r2SCAN predicts that Bi₄Pd₂Ir in C2/m, #12 has an absorption of a small sphere in water (400 to 700 nm) of 15 μm²/μm³ and an absorption of a small sphere in water (700 to 1350 nm) of 3.9 μm²/μm³.
r2SCAN predicts that Ba4PtAu in P4/mmm has an absorption of a small sphere in water (400 to 700 nm) of 37 μm²/μm³ and an absorption of a small sphere in water (700 to 1350 nm) of 7.4 μm²/μm³.
r2SCAN+rVV10 predicts that Bi₈Ni₃Y₄ in P4̄m2, #115 has an absorption of a small sphere in water (400 to 700 nm) of 19 μm²/μm³ and an absorption of a small sphere in water (700 to 1350 nm) of 5.7 μm²/μm³.
r2SCAN gives AgCu₄Sr₂Ge₃ in P4̄m2, #115 an absorption of a small sphere in water (400 to 700 nm) of 27 μm²/μm³ and an absorption of a small sphere in water (700 to 1350 nm) of 6.4 μm²/μm³.
r2SCAN gives RuCoMn₄ in Cmmm, #65 an absorption of a small sphere in water (400 to 700 nm) of 9.7 μm²/μm³ and an absorption of a small sphere in water (700 to 1350 nm) of 3.5 μm²/μm³.
r2SCAN predicts that Ti₂ScN₃ in Immm, #71 has an absorption of a small sphere in water (400 to 700 nm) of 34 μm²/μm³ and an absorption of a small sphere in water (700 to 1350 nm) of 4.6 μm²/μm³.
r2SCAN gives Sn₃AgSr in I4mm, #107 an absorption of a small sphere in water (400 to 700 nm) of 12 μm²/μm³ and an absorption of a small sphere in water (700 to 1350 nm) of 4.4 μm²/μm³.
r2SCAN+rVV10 predicts that InEu₃P₃ in Pnma, #62 has an absorption of a small sphere in water (400 to 700 nm) of 6.5 μm²/μm³ and an absorption of a small sphere in water (700 to 1350 nm) of 5.8 μm²/μm³.
r2SCAN predicts that AgS in Cmcm, #63 has an absorption of a small sphere in water (400 to 700 nm) of 8.9 μm²/μm³ and an absorption of a small sphere in water (700 to 1350 nm) of 22 μm²/μm³.
r2SCAN+rVV10 predicts that GdTe in Fm-3m has an absorption of a small sphere in water (400 to 700 nm) of 29 μm²/μm³ and an absorption of a small sphere in water (700 to 1350 nm) of 10 μm²/μm³.
r2SCAN+rVV10 predicts that ZrMg₂N₂ in P3̄m1, #164 has an absorption of a small sphere in water (400 to 700 nm) of 27 μm²/μm³ and an absorption of a small sphere in water (700 to 1350 nm) of 7.7 μm²/μm³.
r2SCAN+rVV10 predicts that AuGe₃Te₄ in Amm2, #38 has an absorption of a small sphere in water (400 to 700 nm) of 7.7 μm²/μm³ and an absorption of a small sphere in water (700 to 1350 nm) of 2.3 μm²/μm³.